DFT results

Q: What does r2SCAN meta-GGA give for Sc3Au4Zn2 [C2/m]?
A: The ΔE_hull is 49 meV/atom, the cohesive energy is 3.88 eV atom⁻¹, the Fermi-level density of states is 0.52 per eV per atom, the bare Sommerfeld coefficient is 11.07 mJ/(mol K²), the theoretical density is 10.65 g/cc and the DFT+SOC formation energy is -0.714 eV atom⁻¹.

Q: What does r2SCAN meta-GGA give for PtAs [P-3m1]?
A: The ΔE_hull is 54 meV/atom, the cohesive energy is 4.67 eV atom⁻¹, the Fermi-level density of states is 0.36 per eV per atom, the bare Sommerfeld coefficient is 1.68 mJ/(mol K²), the theoretical density is 11.56 g/cc and the DFT+SOC formation energy is -0.376 eV atom⁻¹.